crystal	symmetry	theory	remark	result
Ge2ZrTiO6	I4mm	MACE-MPA-0 (machine-learned potential)	-	cell volume V 283.4 Å³; number of formula units Z 2
AgCu6O8	Pmn2_1	r2SCAN	-	cell volume V 353.4 Å³; number of formula units Z 2
Ho3NiGe2	Pnma	PBE	-	conventional cell volume (Z = 4) 527.0 Å³
gadolinium orthoferrite	Pnma	RPBE	-	cell volume V (20 atoms) 241.0 Å³
Fr2KCl3	P-3m1	PET-MAD-S 1.6 (machine-learned potential)	-	unit-cell volume (Z = 2) 477.4 Å³
AgGaSSe	R3m	rev-vdW-DF2	-	unit cell volume (hexagonal axes, 24 atoms) 496.7 Å³; volume per atom 20.70 Å³
magnesium chromate	P2_1/c	HSE06	-	unit cell volume (24 atoms) 570.9 Å³
Fe2Pt3Ni2	I4mm	EAM (force field)	doubtful: it relaxed to a cell whose proportions differ from the given one's by over 8%	cell volume V (14 atoms) 172.7 Å³; volume per atom 12.33 Å³
ordered K0.25Li0.75Br	Pm-3m	PBE+D3	-	conventional cell volume (8 atoms) 202.1 Å³
ordered Cd0.75Mg0.25S0.75Se0.25	P3m1	PBE	-	cell volume (8 atoms) 210.2 Å³
Al5As4Sb	I-4	GFN1-xTB (tight binding)	-	unit-cell volume 446.9 Å³; number of formula units Z 2
GeC2O6	C2	PBE	-	unit cell volume 167.2 Å³; number of atoms in the cell 18
C4H4CuO6	P2_12_12	r2SCAN+rVV10	-	unit cell volume 514.2 Å³; number of atoms in the cell 60
baryte (barium sulfate)	-	r2SCAN	-	conventional cell volume (Z = 4) 348.5 Å³
Pd8Ge3Si	Pmm2	MACE-MPA-0 (machine-learned potential)	-	volume of the unit cell 181.9 Å³; number of formula units Z 1
orthorhombic Sb2Se3	Pnma	BEEF-vdW	-	cell volume (20 atoms) 610.9 Å³